intermetallic LaAgMgCd4 [P4/mmm]
functional: DFT-HSE06
volume of the conventional unit cell: 179.0 Å³
number of formula units Z: 1

GdSH [P-6m2]
functional: MACE-MPA-0 (machine-learned potential)
unit-cell volume: 47.22 Å³
number of formula units Z: 1